DFT results

- trigonal HgLiRbF6 (P312, trigonal): r2SCAN net magnetization 0.22 Bohr magnetons per atom
- tetragonal Ga2InY5 (I4/mcm, tetragonal): r2SCAN average net Bader charge per Y atom 1.39 e, average net Bader charge per In atom -2.68 e, average net Bader charge per Ga atom -2.13 e
- Cu3Sc4Te8 (Imm2): r2SCAN+rVV10 unscreened plasma frequency 2.28 eV, Fermi velocity v_F (rms) 4.75 ×10⁵ m/s, ρ_0λ product 47.1 ×10⁻¹⁶ Ω m², minimum plasma energy ħω_p 2.22 eV, max. plasma freq. 2.39 eV, ρ_0λ along the best axis 43.1 ×10⁻¹⁶ Ω m²
- CoHf6N4 (Cmcm): r2SCAN median-to-maximum ratio of the plasma frequencies along the three principal axes 0.95, α_sol (flat surface) 42 %, visible light transmission (VLT) at 10 nm film thickness 29 %, plasmonic quality factor −ε_1/ε_2 at 633 nm 0.21, optical reflectance for 633 nm light 56 %, difference in reflectivity between polarization directions at a wavelength of 633 nm 12 points
- Cs3KZn2Cl8 (P-3m1): r2SCAN+rVV10 m_h* (ab plane) 6.3 m_0, hole mass parallel to the c-axis 20 m_0
- tetragonal CoSr2Ge2O7 (P-421m, tetragonal), (1 0 0) surface, outermost layer O, subsurface Sr: r2SCAN+U local moment on the cobalt atoms nearest the surface 2.41 μB
- Dion–Jacobson Nb2BiCsO7: r2SCAN calculated bandgap 3.05 eV
- monoclinic PdHoLaSe3 (P21/m, monoclinic): r2SCAN shifted to the HSE06 gap long-wavelength refractive index 3.12, high-frequency dielectric constant 9.71, refractive index n (λ = 589 nm) 3.50, Δn (long-wavelength limit) 0.136, optical birefringence at 589 nm 0.498, E_onset (direct absorption, α = 1/μm) 1.18 eV
- orthorhombic Pd4Y3Si4 (Immm, orthorhombic): r2SCAN Y 4d partial density of states at the Fermi level per eV per Y atom 0.72, Pd 4d partial density of states at the Fermi level per eV per Pd atom 0.35, Si 3p partial density of states at the Fermi level per eV per Si atom 0.54
- monoclinic In2Au4La3 (C2/m, monoclinic): r2SCAN modulus of elasticity in shear 21.6 GPa, Young's modulus E 59.1 GPa, Poisson ratio (ν) 0.37, crystallographic density D_x 10.5 g/cm^3, bulk modulus B 71.3 GPa, elastic anisotropy index Aᵁ 1.5
- monoclinic MnAgO2 (C2/m, monoclinic), at 600 K: r2SCAN+U lattice thermal conductivity along the a axis within a single 100 nm grain 3.2 W/m·K, b-axis κ_ph within one 100 nm crystallite 12 W/m·K, c-axis lattice thermal conductivity of a single 100 nm grain 6.9 W/m·K
- CdSiN2 (I-42d), at 300 K: r2SCAN lattice thermal conductivity along the a axis 26 W/m·K, b-axis lattice thermal conductivity 26 W/m·K, phonon thermal conductivity parallel to c 23 W/m·K
- monoclinic PdS2O7 (palladium(II) disulfate) (P21/c, monoclinic): r2SCAN centroid of the Pd-projected phonon DOS 147 cm⁻¹, centroid of the S-projected phonon DOS 662 cm⁻¹, centroid of the O-projected phonon DOS 513 cm⁻¹
- Mn2Co5SnB2 (P4/mbm): r2SCAN with spin–orbit coupling magnetocrystalline anisotropy energy per unit volume 1.09 MJ/m³, magnetic anisotropy field H_K 2.5 T, magnetic hardness parameter 1.07, BH_max limit 239 kJ/m³, net spin magnetization 1.10 T
- monoclinic NiAc2PbO6 (C2/m, monoclinic): r2SCAN+U effective mass of holes normal to the (100) plane 0.69 m_0, hole mass parallel to the c-axis 1.2 m_0, hole mass along the b-axis 1.2 m_0
- RbGaH4 (F-43m), +1% biaxial strain in the (111) plane: HSE06 calculated bandgap 5.87 eV
- rhombohedral CaRuO3 (calcium ruthenium trioxide) (R-3, rhombohedral): r2SCAN mean Ca Bader volume 11.8 Å³, mean Ru Bader volume 11.1 Å³, mean O Bader volume 13.2 Å³
- triclinic Nb2O2IBr3 (P1, triclinic), +3% uniaxial strain along [010], other dimensions held: CHGNet 0.3.0+D3(BJ) (machine-learned potential) energy relative to the unstrained structure 0.101 meV atom⁻¹, longitudinal stress in uniaxial tension (+) or compression (−) 1.110 GPa
- monoclinic Bi2Y4SbSe (P2/m, monoclinic): r2SCAN+rVV10 hyperbolic spectral bandwidth Δ(ħω) 0.00 eV, absorptive part ε_2 of the interband dielectric function averaged from 800 to 2500 nm 3.6
- cubic Mg4P6N12Te (I-43m, cubic): r2SCAN centroid of the Mg-projected phonon DOS 302 cm⁻¹, centroid of the P-projected phonon DOS 589 cm⁻¹, centroid of the N-projected phonon DOS 667 cm⁻¹, centroid of the Te-projected phonon DOS 106 cm⁻¹
- cubic GaP(111)B on top of cubic AlP(111)A, fit 3: r2SCAN+rVV10 work of separation (WoS) 2.76 J/m^2, shortest interatomic distance across the interface 2.36 Å, dipole-induced energy shift at the interface 0.51 eV
- tetragonal Ag3PdBa2Sb4 (P-4m2, tetragonal): r2SCAN+rVV10 imaginary part of the interband dielectric function at 0.5 eV 76, imaginary part of the interband dielectric function at 0.75 eV 41, imaginary part of the interband dielectric function at 1 eV 14, imaginary part of the interband dielectric function at 1.25 eV 6.3, imaginary part of the interband dielectric function at 1.5 eV 5.4, imaginary part of the interband dielectric function at 2 eV 6.2
- tetragonal AuF (gold(I) fluoride) (I41/amd, tetragonal): PBEsol volume 18.4 Å³/atom
- L12 Ni3Cr: SCAN+rVV10 volume 10.8 Å³/atom